r2SCAN meta-GGA run on CsSiTe3 (Cc) finished: enthalpy of formation = -0.59 eV per atom